Within HSE, the (001) surface of Pb3O(OH)2I2 (C2/m) (ending in I over Pb, from the bulk band edges) is found to have a CBM depth below vacuum of 3.1 eV.
monoclinic Mo₂Rh₅Pt₅ (C2/m) was studied in r²SCAN, where its molybdenum electric field gradient (V_zz) equals 2.06 ×10²¹ V/m², its Mo quadrupolar asymmetry parameter η_Q equals 0.38, its Mo quadrupolar coupling constant C_Q (absolute value) equals 1.10 MHz and its maximum molybdenum nuclear quadrupole resonance (NQR) frequency equals 0.320 MHz.
orthorhombic LaPdIn₄ (Cmcm) was studied in r²SCAN, where its resistivity ρ_a at T = 300 K equals 19 μΩ cm, its resistivity ρ_b at T = 300 K equals 36 μΩ cm and its resistivity ρ_c at T = 300 K equals 26 μΩ cm.
AlInAs₂(001) [zincblende (100)] on CdSnAs₂(100), coincidence cell 4 was studied in r²SCAN+rVV10, where its work of separation equals 2.42 J m⁻² and its d_min across the interface equals 2.44 Å.
Within r²SCAN, tetragonal Cu₆FeTiSe₈ (P4̄2m) is found to have an iron electric field gradient (V_zz) of -0.54 ×10²¹ V/m², a Fe quadrupolar asymmetry parameter η_Q of 0.00, a titanium electric field gradient (V_zz) of 0.11 ×10²¹ V/m², a Ti quadrupolar asymmetry parameter η_Q of 0.00, a Ti quadrupolar coupling constant C_Q (absolute value) of 0.659 MHz and a maximum titanium nuclear quadrupole resonance (NQR) frequency of 0.141 MHz.
Within r²SCAN+rVV10, Ba6Sb2AsSe (P21/c) is found to have a computed E_gap with SO coupling of 0.00 eV.
tetragonal ScRhPtSn (I4̄m2) was studied in r²SCAN, where its mean atomic volume equals 17 A^3/atom.
Within r²SCAN+U shifted to the HSE06 gap, tetragonal Pr₂NiO₄ (I4/mmm) is found to have a n(E ⊥ c) at 589 nm of 2.17 and a n_c(589 nm) of 2.27.
Within r²SCAN, monoclinic CsKLiH₃ (P2₁/m) is found to have an electron effective mass of 1.20 m0.
monoclinic KCu₃O₂(AsO₄)₂ (C2/m) was studied in r²SCAN + spin-orbit coupling, where its net spin magnetization equals 0.11 T.
trigonal HfIn₄C₄ (P3̄m1) was studied in r²SCAN, where its magnetization M equals 0.0 μB/atom.
LiNbTeO6 (R3) was studied in DD-RSH-CAM, where its computed band gap equals 4.9 eV.
Within r²SCAN+rVV10 with HSE06 band edges, a Mg-on-Dy substitution in monoclinic Cs₃Tb₂DyS₆ (C2/m) (under the most favorable growth conditions for the defect) (remark: further charges may be stable) is found to have an energy of defect formation with the Fermi level at the gap centre of 0.67 eV.
Sr3In3Sn2 (Cmcm) was studied in r²SCAN, where its 5s-projected electron count per In site in the occupied bands equals 1.4, its occupied In 5s band centre relative to E_F equals -5.58 eV, its 5p-projected electron count per In site in the occupied bands equals 2.5, its occupied In 5p band centre relative to E_F equals -2.45 eV, its 5s-projected electron count per Sn site in the occupied bands equals 1.4 and its occupied Sn 5s band centre relative to E_F equals -7.62 eV.
Within r²SCAN+rVV10, the (211) surface of La3Au3Sb4 (I-43d) (ending in Au over 2 Sb, from the bulk band edges) is found to have a CBM depth below vacuum of 4.4 eV.
Holes in Zn4B6O12Te (I-43m) was studied in r²SCAN + spin-orbit coupling, where its 300 K Seebeck coefficient when doped to 1e+18 carriers per cubic centimeter equals 771 μV/K, its 300 K Seebeck coefficient when doped to 1e+19 carriers per cubic centimeter equals 573 μV/K, its 300 K Seebeck coefficient when doped to 1e+20 carriers per cubic centimeter equals 376 μV/K and its 300 K Seebeck coefficient when doped to 1e+21 carriers per cubic centimeter equals 184 μV/K.
cubic Co₃Ge (Fm3̄m) (double counting: fixed, bands: r2scan, kelvin: 600) was studied in r²SCAN+DMFT at 600 K with a fixed double counting, paramagnetic, where its E_g (DMFT, paramagnetic) equals 0.0 eV, its largest persistent on-site moment along one axis in the paramagnetic DMFT solution equals 1.05 Bohr magnetons and its largest DMFT instantaneous on-site magnetic moment (z component) equals 1.62 Bohr magnetons.
Within r²SCAN, rhombohedral Ca₂LaNbO₆ (R3) is found to have a G of 49.8 GPa, a Young's modulus of 132 GPa, a Poisson ratio of 0.32, a volumetric mass density of 4.71 g/cm3, a bulk modulus −V(∂P/∂V) of 119 GPa and an elastic anisotropy index Aᵁ of 0.48.
orthorhombic ScB₂C₂ (Pbam) was studied in r²SCAN, where its unscreened Drude ħω_p equals 4.43 eV, its minimum unscreened ħω_p over polarizations equals 3.74 eV, its lowest-energy plasmon equals 18.28 eV, its solar absorptance at zero transmittance equals 57 %, its daylight transmittance of a 10 nm film equals 58 % and its width of the energy range where the principal components of Re ε differ in sign equals 0.00 eV.
Within r²SCAN, Cs2Sr2PAs (P4mm) (-2.25% biaxial strain in the (001) plane) is found to have a strain energy of 4.881 meV atom⁻¹ and a mean in-plane stress σ_∥ (positive = tensile) of -0.836 GPa.
monoclinic Mg₅Zn₄ (C2/m) was studied in r²SCAN, where its product of resistivity and electron mean free path along the least favourable axis equals 16.2 ×10⁻¹⁶ Ω m².
Within r²SCAN+rVV10, rhombohedral Hf₂B₃ (R3̄m) is found to have an incompressibility of 223 GPa.
orthorhombic Y₃Pd₄As₄ (Immm) was studied in r²SCAN, where its imaginary part of the interband dielectric function at 0.5 eV equals 31, its imaginary part of the interband dielectric function at 0.75 eV equals 22, its imaginary part of the interband dielectric function at 1 eV equals 18, its imaginary part of the interband dielectric function at 1.25 eV equals 16, its imaginary part of the interband dielectric function at 1.5 eV equals 12 and its imaginary part of the interband dielectric function at 2 eV equals 13.
monoclinic LiAsSe₂ (Cc) was studied in r²SCAN+rVV10, where its G equals 18 GPa and its Young's modulus equals 43 GPa.